DFT results

Formula  Space group  Case  Method  Result  measured
rhombohedral sodium yttrium sulfide (NaYS2)  #166  at 1 GPa  PET-OMAD-S (machine-learned potential)  entropy at 298.15 K 120.00 J/(mol K)  -
tetragonal TaMo2  #139  -  PET-OMAD-S (machine-learned potential)  entropy at 298.15 K 92.43 J/(mol K)  -
CaGaSnH  P3m1  -  PBEsol  entropy at 298.15 K 121.80 J/(mol K)  -
tetragonal NaZnAs  #129  -  PBEsol  entropy at 298.15 K 111.15 J/(mol K)  -
alpha-aluminium fluoride (AlF3)  #167  -  PBEsol  entropy at 298.15 K 68.52 J/(mol K); long-wavelength refractive index (mean over directions) 1.407; birefringence (extraordinary less ordinary index) 0.001  standard entropy = 66.4 J/(mol K) (hexagonal, 298 K), refractive index = 1.38 (average index)
BAlN2  P-4m2  -  PET-OMAD-S (machine-learned potential)  entropy at 298.15 K 30.868 J/(mol K)  -
α-potassium hydrogen difluoride (KHF2)  -  -  PBEsol  entropy at 298.15 K 102.56 J/(mol K)  standard entropy = 104.3 J/(mol K) (298 K)
rhombohedral sodium yttrium oxide (NaYO2)  #166  -  PET-OMAD-S (machine-learned potential)  entropy at 298.15 K 91.60 J/(mol K)  -
NaSnN  P63mc  -  PET-OMAD-S (machine-learned potential)  entropy at 298.15 K 79.32 J/(mol K)  -
Ta3HfC4  P4/mmm  -  PBEsol  entropy at 298.15 K 163.44 J/(mol K)  -
tetragonal RuIr  #123  -  PET-OMAD-S (machine-learned potential)  entropy at 298.15 K 63.26 J/(mol K)  -
AlB2-type tantalum diboride (TaB2)  -  -  PBEsol  entropy at 298.15 K 47.43 J/(mol K)  standard entropy = 44.4 J/(mol K) (298 K)
rhombohedral KYS2  #166  -  PBEsol  entropy at 298.15 K 126.80 J/(mol K)  -
trigonal AgAl  #164  -  PET-OMAD-S (machine-learned potential)  entropy at 298.15 K 71.32 J/(mol K)  -
Cd3SnS4  P4/mmm  -  PBEsol  entropy at 298.15 K 308.32 J/(mol K)  -
4H-Ge  P63/mmc  started as P63/mmc  PBEsol  entropy at 298.15 K 32.44 J/(mol K)  Ge (cubic, Fd-3m): standard entropy = 31.09 J/(mol K) (298.15 K)